DFT results

| Formula | Space group | Method | Result |
|---|---|---|---|
| Li6Br2ICl3 | P1 | PET-OMat-S+D3(BJ) (machine-learned potential) | unit-cell volume 272.1 Å³; number of atoms in the cell 12 |
| orthorhombic GeSc₂SeTe₃ | Imm2 | SevenNet-l3i5 (machine-learned potential) | volume of the conventional unit cell 391.2 Å³; number of formula units Z 2 |